DFT results

- Pd8SnTe2 (C2/m): DFT-r2SCAN Re εr at 633 nm wavelength -8.3, imaginary part of the dielectric constant at a wavelength of 633 nm 19
- Sc3PdAl3Ge2 (P-62m): DFT-r2SCAN Re εr at 633 nm wavelength 8.4, imaginary part of the dielectric constant at a wavelength of 633 nm 22